DFT results

compound	symmetry	case	theory	remark	result
Ca3Ga2O6	I4/mmm	-	DFT (r2SCAN)	-	d$_{NN}$(Ga–O) 1.85 Å; d$_{NN}$(Ca–O) 2.23 Å
RaSr2As2	P-3m1	-	r2SCAN+rVV10 shifted to the HSE06 gap	-	theoretical blueshift of the absorption onset from the bandgap 0.09 eV; direct absorption edge (α = 10 μm⁻¹) 2.49 eV; direct absorption coefficient at 589 nm 2.2 per μm; ideal solar cell efficiency for a 0.5 μm thick absorber with direct absorption only 20.1 %
α-zinc orthovanadate	-	(010)-oriented surface, half a plane of ZnO$_2$ termination above VO$_2$, from the bulk band edges	hybrid DFT (HSE06)	-	valence band maximum below the vacuum level 8.6 eV
rhombohedral Ga$_6$AlP$_3$Sb$_4$	R3m	on the lattice of Ga6AlP3As4	DFT (r2SCAN)	-	average nearest-neighbour interatomic distance 2.379 Å; average distance from the Sb site to its 4 nearest neighbors 2.482 Å
r-boron nitride	R3m	-	r2SCAN+rVV10	-	electron mass m* in the basal (ab) plane 0.43 mₑ; m$_e$* along c 0.78 mₑ
MgCrVO4	Imma	-	r2SCAN+U	-	theoretical E$_g$ (direct) 1.46 eV
CaMg2CdTe2Se2	I4/mmm	-	DFT (r2SCAN)	-	CBM effective mass 0.25 mₑ
monoclinic Pd$_3$Bi$_2$Sb$_2$	C2/m	-	DFT (r2SCAN)	-	EFG tensor eigenvalue V$_{zz}$ for Bi 25.6 ×10²¹ V/m²; asymmetry parameter of the electric field gradient at Bi 0.24; Bi quadrupolar coupling magnitude 261 MHz; highest Bi NQR frequency 43.3 MHz; EFG tensor eigenvalue V$_{zz}$ for Sb 15.3 ×10²¹ V/m²; asymmetry parameter of the electric field gradient at Sb 0.93
spinel tin nitride	-	H interstitial defect (H$_\text{i}$)	hybrid DFT (HSE06)	-	(1+/0) donor level above the valence band 1.64 eV; donor ionization energy (1+/0) 0.00 eV
HgGaF4	P-1	-	HSE06+D3(BJ)	-	lowest zone-center optical phonon frequency (negative if imaginary) 30.97 1/cm
K2AtBr	R-3m	-	r2SCAN+rVV10	-	E_above_hull 11 meV/atom; crystal density 3.79 g/cm³; heat of formation with spin-orbit effects included -1.664 eV per atom
arsenopyrite-type iridium pernitride	-	+2.4% uniaxial strain along [010]	SevenNet-l3i5 (machine-learned potential)	without LO-TO splitting	ω$_{max}$(Γ) 794 1/cm
rhombohedral LaCuO$_3$	-	-	PET-OMAD-S (machine-learned potential)	-	lowest zone-center optical phonon frequency (negative if imaginary) 90.78 1/cm
tetragonal PdCuIn$_2$	P4/mmm	-	DFT-PBEsol	-	Debye characteristic temperature from elastic data 211.7 K
tetragonal BaTe$_3$ (barium tritelluride)	P-42$_1$m	-	r2SCAN+rVV10	-	E_above_hull 0.0 meV/atom; atomization energy per atom 3.52 eV per atom; crystal density 6.16 g/cm³; heat of formation with spin-orbit effects included -1.081 eV per atom
MnPt2Al4	R-3m	(11-20) surface	DFT (r2SCAN)	-	surface energy 1.5 J m⁻²